Within DFT-r2SCAN, Al10Si2O19 (space group Pm) is found to have a single-crystal elastic constant C46 of 6.2 GPa.
Within r²SCAN+rVV10, Ba6BiP3 (space group P21/m) is found to have a single-crystal elastic constant C44 of 13.5 GPa, a single-crystal elastic constant C55 of 9.2 GPa, a single-crystal elastic constant C66 of 11.8 GPa, a single-crystal elastic constant C15 of 1.0 GPa, a single-crystal elastic constant C25 of -0.8 GPa and a single-crystal elastic constant C35 of -5.4 GPa.
CaFNaO (space group P4/mmm) was studied in DFT-r2SCAN, where its valence-band hole effective mass within the ab plane equals 0.90 m_e.
Interstitial Si in orthorhombic Sr2Si (space group Pnma) (in the growth that favours it most) was studied in r²SCAN with HSE06 band edges, where its energy of formation for net charge +4 with the electron chemical potential at the VBM equals 1.61 eV, its energy of formation for net charge +3 with the electron chemical potential at the VBM equals 1.21 eV, its energy of formation for net charge +2 with the electron chemical potential at the VBM equals 0.89 eV, its energy of formation for net charge +1 with the electron chemical potential at the VBM equals 1.20 eV, its energy of formation for net charge -1 with the electron chemical potential at the VBM equals 2.37 eV and its energy of formation for net charge -2 with the electron chemical potential at the VBM equals 3.23 eV.